DFT results

According to r²SCAN+rVV10, ZnSb$_{2}$O$_{3}$Br$_{2}$ (P$\bar{1}$, triclinic) has a mean Bader basin volume (Zn) of 10.4 Å³, a mean Bader basin volume (Sb) of 22.3 Å³, a mean Bader basin volume (O) of 13.3 Å³ and a mean Bader basin volume (Br) of 37.1 Å³.

At the r²SCAN+rVV10 with HSE06 band edges level, the S$_{\mathrm{Cd}}$ defect in Cd$_{4}$Te$_{3}$S (Pmm2, orthorhombic) (site 1a at 0 0 0) (remark: further charges may be stable) shows a unpaired electrons (charge +1) of 1, a unpaired electrons (charge 0) of 0.00 and a unpaired electrons (charge -2) of 0.00.